DFT results

compound, symmetry, theory, result
Ti2(CN2)N2, I4/mmm, DFT-r2SCAN, volume of the conventional unit cell (Z = 2) 213.5 Å³; volume per atom 15.25 Å³
orthorhombic Au₂In, "Amm2, #38", vdW-DF, volume of the conventional unit cell (12 atoms) 261.7 Å³; volume per atom 21.81 Å³
orthorhombic In₄AuSb₅, "Imm2, #44", PET-OMAD-S (machine-learned potential), unit cell volume (Z = 2) 666.6 Å³
YCu, Pm-3m, DFT-r2SCAN, volume of the unit cell 41.60 Å³; number of atoms in the cell 2
rhombohedral CsScS₂, "R3̄m, #166", rSCAN, unit cell volume (hexagonal axes) 310.3 Å³; number of formula units Z 3
hexagonal Hf₂Al₃C₄, "P6₃/mmc, #194", DFT-PBEsol, unit cell volume 209.2 Å³; number of atoms in the cell 18
orthorhombic Pd₃As₂, "Ibam, #72", DFT-r2SCAN, cell volume (Z = 4) 334.4 Å³
tetragonal LiAlSe₂, "I4̄2d, #122", DFT-HSE06, cell volume V 371.0 Å³; number of atoms in the cell 16
orthorhombic S, "Cmmm, #65", DFT-r2SCAN, cell volume 33.90 Å³; number of atoms in the cell 2; volume per atom 16.95 Å³
rhombohedral KGdO₂, "R3̄m, #166", r2SCAN+rVV10, "unit cell volume (hexagonal axes, Z = 3) 196.8 Å³"
cubic TiAg₂Al, "Fm3̄m, #225", DFT-r2SCAN, cell volume 262.8 Å³; number of formula units Z 4; volume per atom 16.42 Å³
ThTc2Si2, I4/mmm, DFT-r2SCAN, cell volume V 177.9 Å³; number of atoms in the cell 10
orthorhombic NaOs₂O₂Cl₆, "Immm, #71", r2SCAN+rVV10, volume of the conventional unit cell (22 atoms) 438.2 Å³
trigonal Zn₆SSeTe₄, "P3m1, #156", Stillinger-Weber (force field), volume of the conventional unit cell 311.5 Å³; number of atoms in the cell 12
CaBe2Ge2-type LaNi₂As₂, -, DFT-PBE, unit cell volume 172.2 Å³; number of atoms in the cell 10
monoclinic C₇H₄NiO₂S₇, "C2/c, #15", optB88-vdW+U, cell volume V (Z = 4) 1242 Å³
hexagonal NaBeP, "P6₃/mmc, #194", DFT-HSE06, cell volume 102.4 Å³; number of formula units Z 2; volume per atom 17.07 Å³
K2PdS2, Cmc21, DFT-r2SCAN, cell volume (Z = 4) 498.1 Å³; volume per atom 24.91 Å³
FeCoPt4Ni4, P4mm, DFT-HSE06, volume of the conventional unit cell 132.9 Å³; number of formula units Z 1; volume per atom 13.29 Å³
trigonal Pb₂CdS₂Se, "P3̄m1, #164", DFT-PBEsol, conventional cell volume 145.8 Å³; number of atoms in the cell 6
cubic KYRuH₆, "F4̄3m, #216", DFT-r2SCAN, volume of the conventional unit cell (Z = 4) 386.6 Å³; volume per atom 10.74 Å³
rhombohedral Pb₅Cd₂Se₂Te₅, "R3m, #160", DFT-PBEsol, cell volume V (hexagonal axes) 1261 Å³; number of formula units Z 3
MnRu5Ga4, P4/mmm, MACE-MPA-0 (machine-learned potential), unit cell volume (10 atoms) 138.3 Å³; volume per atom 13.83 Å³
tetragonal Pd₃NiSi₂, "P4̄m2, #115", DFT (LDA), unit cell volume 84.27 Å³; number of formula units Z 1